First-principles data

Compound; Symmetry; Method; Remark; Result
MgAu(CN)3; P2_1/m; DFT (r2SCAN); -; "unit cell volume 261.9 Å³; number of formula units Z 2; volume per atom 16.37 Å³"
β-P4S5; -; SevenNet-l3i5+D3(BJ) (machine-learned potential); doubtful: it relaxed to a cell whose proportions differ from the given one's by over 8%; "unit cell volume 392.5 Å³; number of atoms in the cell 18"
SrCaZn; P4/nmm; AM05; -; "volume of the unit cell 203.3 Å³; number of formula units Z 2"
wurtzite InP; -; WC; -; "unit cell volume 101.3 Å³; number of formula units Z 2"